First-principles data

## monoclinic Sr₂VO₇P (Cm)
DFT (r2SCAN) results
main component Vzz of the EFG tensor at Sr: 6.17 ×10²¹ V/m²
electric field gradient asymmetry η at the strontium nucleus: 0.50
absolute value of eQV_zz/h at the strontium nucleus: 45.5 MHz
highest-frequency Sr NQR line: 7.43 MHz
main component Vzz of the EFG tensor at V: 3.29 ×10²¹ V/m²
electric field gradient asymmetry η at the vanadium nucleus: 0.11

## monoclinic TaMg₂N₃ (C2/c)
DFT (r2SCAN) results
electron effective mass m*: 0.64 m0

## tetragonal AlMn₂ (I4/mmm), under biaxial strain of -0.5% in the (110) plane
WC results
density of electronic states g(E) within roughly 0.2 eV on either side of the Fermi level: 0.936 states/eV per atom
mean magnitude of the group velocity on the Fermi surface: 2.153 10⁵ m/s

## trigonal MoWSeS₃ (P3m1), at a temperature of 300 K
r2SCAN+rVV10 results
median speed of heat-carrying phonons along the lowest-κ direction: 1.5 km s⁻¹
median relaxation time τ of the heat carriers in the most thermally resistive direction: 190 ps

## Lu2TiO5 (Pnma), at 600 K
DFT (r2SCAN) results
frequency ω at which the normalized cumulative κL reaches 50%: 55 1/cm
frequency ω at which the normalized cumulative κL reaches 90%: 226 1/cm

## Ta31Sb5Se4 (P4)
DFT (r2SCAN) results
volumetric mass density: 14.37 g/cm3
decomposition energy (negative if stable): 97 meV per atom
cohesion energy: 6.90 eV atom⁻¹
DOS at EF: 0.62 per eV per atom

## rhombohedral Al₂WC₂O (R3m)
DFT (r2SCAN) results
magnetization M: 0.00 μ_B/atom

## a-Ge–Sb–Te–Se (14 at.% Ge, 18 at.% Sb, 51 at.% Te and 17 at.% Se)
r2SCAN+rVV10 results
remark: a learned potential made the glass
specific mass: 5.43 g/cm3